formula & space group & theory & energy above the convex hull [meV atom⁻¹] & atomisation energy per atom [eV atom⁻¹] & DOS at E$_{F}$ [per eV per atom] & bare linear specific-heat coefficient γ$_{b}$ [mJ/(mol K²)] & ρ$_{calc}$ [g/cm^3] & DFT+SOC formation energy [eV atom⁻¹] \\
\hline
Ce$_{3}$Y$_{2}$ThN$_{6}$ & C2/m & DFT-r2SCAN & 16 & 6.36 & 0.49 & 13.7 & 7.86 & -1.789 \\